First-principles data

Compound, Symmetry, System, Method, Remark, Result
C3H15Cl3MnNO3P, P21, -, r2SCAN+rVV10, -, "dE_g/dP 60.0 meV/GPa; calculated hydrostatic deformation potential of the gap (dE_g/dlnV) -1.24 eV; calculated volume deformation potential of the minimum direct band gap -1.20 eV; volume dependence of the magnetic moment, ∂ln m/∂ln V 0.00; K 20.7 GPa"
NbRh, Pmma, "(110) surface, 5.1 Å film", HSE, doubtful: it includes the strain energy of another functional's geometry, surface formation energy 2.5 J/m^2
Mn3SnO8, #3, -, r2SCAN+U, -, largest sphere-integrated spin magnetic moment 2.60 μB
Y2NS, R-3m, "(10-14) surface, ending in Y over NS", r²SCAN, -, surface formation energy 0.9 J/m^2
K2AsBr5, #107, -, r2SCAN+rVV10, -, Br 4p-band center vs. VBM (occupied states) -1.66 eV
TiAg, #221, -, MACE-MPA-0 (machine-learned potential), -, bulk modulus 102 GPa
WC-type NbN, -, -, r2SCAN+SOC, "The undoped crystal's own electrons and holes change the coefficient by 10 μV/K or more up to 10²⁰ per cm³ at 300 K, up to 10²¹ at 600 K and up to 10²¹ at 900 K, and the second set's often at heavier doping and lower temperature too. Those values hang on the overlap, and on giving electrons and holes the same relaxation time. r2SCAN can close a real gap. HSE06 gives these bands no gap", "thermopower S (undoped, T = 300 K) 29 μV K⁻¹; thermopower S (undoped, T = 600 K) 49 μV K⁻¹; thermopower S (undoped, T = 900 K) 61 μV K⁻¹"
Sr6GaN5, P63/mcm, at 300 K, r²SCAN, -, frequency at 50% cumulative lattice thermal conductivity for 100 nm grains 61 cm^-1; frequency at 90% cumulative lattice thermal conductivity for 100 nm grains 146 cm^-1
Mn2InO5, Cmcm, -, HSE, -, calculated band gap Eg 0.0 eV
MnZrF6, #148, -, PBEsol+U, doubtful: it relaxed to a cell whose proportions differ from the given one's by over 8%, bulk modulus 29 GPa
Ca2MgPt2, -, "(100) film, about 9 Å thick, with Sr for the outermost Ca", r²SCAN, -, electron work function 2.8 eV
VFe3Pt4, #51, -, r²SCAN, -, EFG Vzz (V) -1.85 ×10²¹ V/m²; V quadrupolar asymmetry parameter ηQ 0.19; magnitude of e²qQ/h at the V site 2.32 MHz; V NQR frequency ν_NQR (highest line) 0.496 MHz
amorphous Zr70Al30 oxide, -, -, r2SCAN+rVV10, a learned potential made the glass, density ρ 4.94 g/cm^3
Sc2MoGa5, #107, -, r²SCAN, -, magnitude of e²qQ/h at the Mo site 2.72 MHz; Mo NQR frequency ν_NQR (highest line) 0.815 MHz
C14H8N4S6, P-1, -, r2SCAN+rVV10, -, electron effective mass 4.60 mₑ
TlFe2Cl8, #12, -, r2SCAN+U+rVV10, -, mean Bader charge on thallium atoms 1.10 e; mean Bader charge on iron atoms 1.59 e; mean Bader charge on chlorine atoms -0.53 e